- Ag<sub>3</sub>SbSe<sub>4</sub> in #31, V<sub>Se</sub> defect, 4b (0.25 0.62 0.5), allowed μ<sub>i</sub> giving the lowest defect E<sub>form</sub>: r2SCAN+rVV10 with HSE06 band edges (remark: further charges may be stable; From another starting structure this defect rearranged the whole cell, so a lower form exists, its energies are upper limits, and its levels may be wrong) E<sub>form</sub> (E<sub>F</sub> at midgap) 0.77 eV
- hexagonal La2O3 in P-3m1, interstitial P, in the growth that favours it most: r2SCAN with HSE06 band edges E<sub>form</sub> (E<sub>F</sub> at midgap) 2.53 eV
- β-AlGaO<sub>3</sub>, Cr<sub>Ga</sub> defect, under the most favorable growth conditions for the defect: r2SCAN with HSE06 band edges E<sub>form</sub> (E<sub>F</sub> at midgap) 1.32 eV
- TlTaS3 in Pnma, Pb on Tl's site, in the growth that favours it most: r2SCAN with HSE06 band edges E<sub>form</sub> (E<sub>F</sub> at midgap) -0.20 eV
- OSe<sub>3</sub>Te in #1, V<sub>Se</sub> defect, 1a site at x = 0.12, y = 0.56, z = 0.36, growth conditions giving the lowest defect formation energy: r2SCAN+rVV10 with HSE06 band edges (remark: further charges may be stable; From another starting structure this defect rearranged the whole cell, so a lower form exists, its energies are upper limits, and its levels may be wrong) E<sub>form</sub> (E<sub>F</sub> at midgap) 0.39 eV
- BeCd<sub>3</sub>S<sub>4</sub> in #121, Al<sub>Be</sub> defect, under the most favorable growth conditions for the defect: r2SCAN with HSE06 band edges E<sub>form</sub> (E<sub>F</sub> at midgap) -0.82 eV
- O<sub>6</sub>SnTi<sub>2</sub> in #162, Fe<sub>Sn</sub> defect, under the most favorable growth conditions for the defect: r2SCAN with HSE06 band edges (remark: further charges may be stable) E<sub>form</sub> (E<sub>F</sub> at midgap) 1.11 eV
- Sr6YAl(BO3)6 in R-3, Si on Al's site, in the growth that favours it most: r2SCAN with HSE06 band edges E<sub>form</sub> (E<sub>F</sub> at midgap) 0.40 eV
- InGa7N8 in Cm, interstitial Ga, in equilibrium with the phases into which the crystal would decompose: r2SCAN with HSE06 band edges E<sub>form</sub> (E<sub>F</sub> at midgap) 5.54 eV
- Ag<sub>2</sub>GeHgS<sub>4</sub> in #121, Li<sub>Hg</sub> defect, under the most favorable growth conditions for the defect: r2SCAN with HSE06 band edges E<sub>form</sub> (E<sub>F</sub> at midgap) 0.29 eV
- CaPdP2O7 in Imma, F on O's site, site 8h at 0 0.06 0.7, in the growth that favours it most: r2SCAN with HSE06 band edges E<sub>form</sub> (E<sub>F</sub> at midgap) 1.53 eV
- ordered ZnTe<sub>0.5</sub>Se<sub>0.5</sub> in #115, F<sub>Te</sub> defect, under the most favorable growth conditions for the defect: r2SCAN+rVV10 with HSE06 band edges E<sub>form</sub> (E<sub>F</sub> at midgap) 1.24 eV
- La2O2Se in P-3m1, N on O's site, in the growth that favours it most: r2SCAN with HSE06 band edges E<sub>form</sub> (E<sub>F</sub> at midgap) 0.29 eV
- CdMg<sub>2</sub>Se<sub>4</sub>Zn in #121, Co<sub>Mg</sub> defect, under the most favorable growth conditions for the defect: r2SCAN+rVV10 with HSE06 band edges E<sub>form</sub> (E<sub>F</sub> at midgap) 0.14 eV
- Ba3SiO5 in I4/mcm, Ho on Ba's site, site 8h at 0.18 0.68 0, in the growth that favours it most: r2SCAN with HSE06 band edges (remark: further charges may be stable) E<sub>form</sub> (E<sub>F</sub> at midgap) 0.46 eV
- In<sub>2</sub>Se<sub>4</sub>Sr in #70, Sr<sub>In</sub> defect, Wyck. 32h, x/a = 0.09, y/b = 0.0, z/c = 0.95, allowed chemical potentials that minimize the defect's E<sub>f</sub>: r2SCAN+rVV10 with HSE06 band edges (remark: further charges may be stable) E<sub>form</sub> (E<sub>F</sub> at midgap) 1.35 eV